First-principles data

| compound | symmetry | case | functional | remark | result | experimental value |
|---|---|---|---|---|---|---|
| tetragonal Fr3Sn2Br7 | I4/mmm, no. 139 | - | r²SCAN+rVV10 | - | me* 0.26 m_0 | - |
| monoclinic Sr2SiO4 | - | carbon substitutional on oxygen, Wyckoff position 4e at (0.35, 0.23, 0.82) | HSE06 hybrid DFT | further charges may be stable | charge-state transition level (-1/-2) referenced to the VBM 4.54 eV; charge-state transition level (-1/-2) under the CBM 1.80 eV | - |
| tetragonal La2MgCu3Ge4 | P-4m2, no. 115 | - | r2SCAN meta-GGA | - | orbital-resolved DOS at EF for La 5d (eV⁻¹ per La atom) 0.33; orbital-resolved DOS at EF for La 4f (eV⁻¹ per La atom) 0.087; orbital-resolved DOS at EF for Cu 3d (eV⁻¹ per Cu atom) 0.14; orbital-resolved DOS at EF for Ge 4s (eV⁻¹ per Ge atom) 0.027; orbital-resolved DOS at EF for Ge 4p (eV⁻¹ per Ge atom) 0.36 | - |
| ThSi2-type BaGe2 | - | - | revTPSS | - | calculated bandgap 0.0 eV | BaGe2 (orthorhombic, Pnma): band gap 1.0 eV |
| LuCrOS2 | C2/m | - | r2SCAN meta-GGA | - | ⟨V_Bader⟩(Lu) 12.6 Å³; ⟨V_Bader⟩(Cr) 9.1 Å³; ⟨V_Bader⟩(O) 11.7 Å³; ⟨V_Bader⟩(S) 21.6 Å³ | - |
| CaCdSnF6 | P312 | - | r2SCAN meta-GGA | - | in-plane electron effective mass m*ab 0.83 m_0; effective electron mass in the c direction 0.69 m_0 | - |
| CaNi2O4 | C2/c | - | r²SCAN+U | - | antiferromagnetic-to-paramagnetic transition temperature 16 K; TMF 24 K; paramagnetic Curie–Weiss temperature -8.3 K; magnon bandwidth W 18 meV; largest spin-wave velocity 3.7 km s⁻¹; minimum magnon velocity v_min 2.9 km s⁻¹ | - |
| Ba3ThS7 | Imm2 | (101) surface | r²SCAN+rVV10 | may be polar | γ_surf 0.7 J/m^2 | - |
| Tm4Ni2C5 | Pmm2 | - | PBEsol+DMFT at 600 K with a fixed double counting, paramagnetic | 4f levels left out; 4f moments left out | DMFT gap in the paramagnetic phase 0.0 eV; DFT+DMFT mass enhancement factor 1.04; DMFT Sommerfeld coefficient per mole of formula units 6.1 mJ/(mol K²); maximum instantaneous local moment along a single axis (DMFT) 1.05 Bohr magnetons; largest long-lived local moment of the paramagnet along a single axis from dynamical mean-field theory 0.01 Bohr magnetons | - |
| rhombohedral W4Mo3 | R-3m, no. 166 | -2.4% (0001) biaxial strain | HSE06 hybrid DFT | - | calculated bandgap 0.0 eV | - |
| orthorhombic ordered Mn2Ga0.5Al0.5 (100) | Cmmm, no. 65 | slab thickness = 3.9 Å | HSE06 hybrid DFT | - | workfunction 4.5 eV | - |
| YScMgAl | F-43m | - | r2SCAN meta-GGA | - | interband ε2 at 3 eV 12; interband ε2 at 5 eV 7.6 | - |
| orthorhombic La2Co2In | Cmmm, no. 65 | - | r2SCAN meta-GGA | - | G 27.7 GPa; elastic modulus 71.8 GPa; Poisson's ratio ν 0.29; theoretical density 7.05 g cm⁻³; K 56.8 GPa; universal elastic anisotropy (AU) 0.46 | - |
| antiperovskite Ca3BiN | Pm-3m, no. 221 | - | a photodiode's simulation (drift-diffusion, with HSE06's gap and AMSET on r²SCAN's bands) | - | photodiode cut-off frequency 5.33 GHz; bandwidth-efficiency product (BEP) 5.33 GHz; saturation current density J_sat 805.8 A/cm²; quantum efficiency under 355 nm illumination 100 % | - |
| orthorhombic BaBe2Si2O7 | Pmn21, no. 31 | lithium substitutional on beryllium | r²SCAN with HSE06 band edges | - | full width at half maximum of the emission band at 300 K for electron capture at charge 0 0.82 eV | - |
| gallium-oxygen glass (40 at.% Ga and 60 at.% O) | - | cadmium substitutional on gallium, average over sites | HSE06 hybrid DFT | this method failed its lab check; a learned potential made the glass | acceptor ionization energy (0/-1) 1.24 eV; charge-state transition level (0/-1) under the CBM 2.51 eV | - |